Simulation summary

Sc2NiCuGa4 [Amm2]
functional: DFT-r2SCAN
interband part of Im ε(ω) at a photon energy of 0.5 eV: 30
interband part of Im ε(ω) at a photon energy of 0.75 eV: 25
interband part of Im ε(ω) at a photon energy of 1 eV: 31
interband part of Im ε(ω) at a photon energy of 1.25 eV: 33
interband part of Im ε(ω) at a photon energy of 1.5 eV: 31
interband part of Im ε(ω) at a photon energy of 2 eV: 23

Ac2IrTe [R-3m, rhombohedral]
functional: r²SCAN+rVV10
interband part of Im ε(ω) at a photon energy of 0.5 eV: 1.1
interband part of Im ε(ω) at a photon energy of 0.75 eV: 2.5
interband part of Im ε(ω) at a photon energy of 1 eV: 4.2
interband part of Im ε(ω) at a photon energy of 1.25 eV: 4.1
interband part of Im ε(ω) at a photon energy of 1.5 eV: 4.1
interband part of Im ε(ω) at a photon energy of 2 eV: 12

Au4In3Sn3 [P3m1, trigonal]
functional: DFT-r2SCAN
interband part of Im ε(ω) at a photon energy of 0.5 eV: 111
interband part of Im ε(ω) at a photon energy of 0.75 eV: 59
interband part of Im ε(ω) at a photon energy of 1 eV: 46
interband part of Im ε(ω) at a photon energy of 1.25 eV: 54
interband part of Im ε(ω) at a photon energy of 1.5 eV: 42
interband part of Im ε(ω) at a photon energy of 2 eV: 24

Ag7S2F2 [C2/m, monoclinic]
functional: DFT-r2SCAN
interband part of Im ε(ω) at a photon energy of 0.5 eV: 0.09
interband part of Im ε(ω) at a photon energy of 0.75 eV: 0.32
interband part of Im ε(ω) at a photon energy of 1 eV: 2.1
interband part of Im ε(ω) at a photon energy of 1.25 eV: 3.6
interband part of Im ε(ω) at a photon energy of 1.5 eV: 5.0
interband part of Im ε(ω) at a photon energy of 2 eV: 3.2